DFT results

* Li3Hg2In3Se8 (lithium mercury indium selenide) [P-4, no. 81]: r2SCAN conventional cell volume 433.4 Å³, number of atoms in the cell 16, volume per atom 27.09 Å³
* Hf2CoCuSn2 [I-42d]: r2SCAN volume of the conventional unit cell (Z = 4) 454.1 Å³
* Ni-Ag-Cu compound NiAgCu2 [I-4m2, no. 119]: LDA conventional cell volume 96.02 Å³, number of formula units Z 2
* Al2 Cd1 N4 Si1 [Cmc21, no. 36]: HSE06 volume of the unit cell (32 atoms) 355.2 Å³
* Mg-Cu-Al compound MgCuAl [Imma, no. 74]: PBEsol unit cell volume 186.0 Å³, number of formula units Z 4, volume per atom 15.50 Å³
* Sc-Ru-Pd compound Sc4Ru3Pd [P4/mmm, no. 123]: r2SCAN cell volume V 133.3 Å³, number of atoms in the cell 8
* m-zirconium oxide: PBEsol cell volume 139.8 Å³, number of atoms in the cell 12
* Br1 Cl2 Zr1 [Cmcm, no. 63]: rev-vdW-DF2 unit cell volume (16 atoms) 445.4 Å³, volume per atom 27.84 Å³
* Ta-Ir-Pt-Zn compound TaIrPtZn [I-4m2, no. 119]: PET-OMat-S (machine-learned potential) unit cell volume 122.5 Å³, number of formula units Z 2
* Br1 Cs3 H2 [P-3m1, no. 164]: r2SCAN+rVV10 cell volume V (Z = 1) 217.3 Å³, volume per atom 36.21 Å³
* Cu2InGaS4 [I-4]: HSE06 unit-cell volume (16 atoms) 323.7 Å³
* InGaSSe [P63mc]: PET-MAD-S 1.6+D3(BJ) (machine-learned potential) cell volume 202.7 Å³, number of atoms in the cell 8, volume per atom 25.33 Å³
* calcite-type ytterbium borate: rSCAN unit-cell volume (hexagonal axes) 333.8 Å³, number of formula units Z 6, volume per atom 11.13 Å³
* Ca4NiN3 [Amm2]: r2SCAN+rVV10 volume of the conventional unit cell 293.3 Å³, number of atoms in the cell 16
* Y2Ir6B (yttrium iridium boride) [Fm-3m, no. 225]: r2SCAN unit cell volume (36 atoms) 552.0 Å³, volume per atom 15.33 Å³
* AuCuGa2Te4 (gold copper gallium telluride) [I-42m, no. 121]: PBEsol volume of the conventional unit cell 450.3 Å³, number of formula units Z 2